* a-Al-O-N (42.9 at.% O and 14.3 at.% N, balance Al), Eu_Al defect: HSE06 (remark: this method failed its lab check in oxides; a learned potential made the glass; the carrier often lies away from the defect) std. dev. of the +1/0 charge transition level (above VBM, over sites) 0.39 eV
* a-O-Zr-Si (16.7 at.% Zr and 16.7 at.% Si, balance O), Hf_Zr defect: HSE06 (remark: this method failed its lab check; a learned potential made the glass) std. dev. of the +1/0 charge transition level (above VBM, over sites) 0.24 eV
* a-O-La-Si (18.2 at.% La and 18.2 at.% Si, balance O), Fe_Si defect: HSE06 (remark: this method failed its lab check; a learned potential made the glass) std. dev. of the 0/-1 charge transition level (above VBM, over sites) 0.42 eV, std. dev. of the -1/-2 charge transition level (above VBM, over sites) 0.23 eV, std. dev. of the -2/-3 charge transition level (above VBM, over sites) 0.47 eV
* amorphous TiO2, interstitial Li: HSE06 (remark: this method failed its lab check; a learned potential made the glass; the carrier often lies away from the defect) std. dev. of the +1/0 charge transition level (above VBM, over sites) 0.07 eV
* a-O-Nb (28.6 at.% Nb, balance O), Bi_Nb defect: HSE06 (remark: this method failed its lab check; a learned potential made the glass) std. dev. of the +1/0 charge transition level (above VBM, over sites) 0.54 eV, std. dev. of the -1/-2 charge transition level (above VBM, over sites) 0.22 eV, std. dev. of the 0/-2 charge transition level (above VBM, over sites) 0.29 eV, std. dev. of the +1/-2 charge transition level (above VBM, over sites) 0.24 eV
* a-SiN (atomic ratio Si:N = 42.9:57.1), Cu_Si defect: HSE06 (remark: this method failed its lab check in oxides; a learned potential made the glass) std. dev. of the 0/-1 charge transition level (above VBM, over sites) 0.68 eV, std. dev. of the -1/-2 charge transition level (above VBM, over sites) 0.28 eV, std. dev. of the -2/-3 charge transition level (above VBM, over sites) 0.48 eV, std. dev. of the 0/-2 charge transition level (above VBM, over sites) 0.43 eV
* a-O-Sr-Ti (20 at.% Sr and 20 at.% Ti, balance O), C_i defect: HSE06 (remark: this method failed its lab check; a learned potential made the glass; often metastable) std. dev. of the +1/-1 charge transition level (above VBM, over sites) 0.22 eV
* a-Al-N (50 at.% N, balance Al), Ni_Al defect: HSE06 (remark: this method failed its lab check in oxides; a learned potential made the glass; the carrier often lies away from the defect) std. dev. of the +1/0 charge transition level (above VBM, over sites) 0.33 eV, std. dev. of the +1/-1 charge transition level (above VBM, over sites) 0.18 eV
* amorphous In2O3, Mn on In's site: HSE06 (remark: this method failed its lab check; a learned potential made the glass; often metastable) std. dev. of the 0/-1 charge transition level (above VBM, over sites) 0.23 eV
* a-O-Zr (33.3 at.% Zr, balance O), Ru_i defect: HSE06 (remark: this method failed its lab check; a learned potential made the glass) std. dev. of the +4/+3 charge transition level (above VBM, over sites) 0.15 eV, std. dev. of the +3/+2 charge transition level (above VBM, over sites) 0.17 eV, std. dev. of the +2/+1 charge transition level (above VBM, over sites) 0.33 eV, std. dev. of the +1/0 charge transition level (above VBM, over sites) 0.34 eV, std. dev. of the +2/0 charge transition level (above VBM, over sites) 0.23 eV
* a-O-La-Al (20 at.% La and 20 at.% Al, balance O), C_i defect: HSE06 (remark: this method failed its lab check; a learned potential made the glass; often metastable) std. dev. of the +1/0 charge transition level (above VBM, over sites) 0.32 eV
* amorphous HfAl2O5, Cu on Hf's site: HSE06 (remark: this method failed its lab check; a learned potential made the glass) std. dev. of the 0/-1 charge transition level (above VBM, over sites) 0.26 eV, std. dev. of the -1/-2 charge transition level (above VBM, over sites) 0.36 eV, std. dev. of the -2/-3 charge transition level (above VBM, over sites) 0.54 eV